First-principles data

r2SCAN with spin–orbit coupling predicts that SbSI (Pnma) has a valence-band spin splitting of 0.00 meV, a spin-splitting parameter α of the valence band of 0.00 eV Å, a spin splitting of the conduction band of 0.00 meV and a SOC-induced spin-splitting parameter α (conduction band) of 0.00 eV Å.

r2SCAN with spin–orbit coupling predicts that the lithium silver strontium chloride LiAgSrCl4 (#74) has a valence-band spin splitting of 0.00 meV, a spin-splitting parameter α of the valence band of 0.00 eV Å, a spin splitting of the conduction band of 0.00 meV and a SOC-induced spin-splitting parameter α (conduction band) of 0.00 eV Å.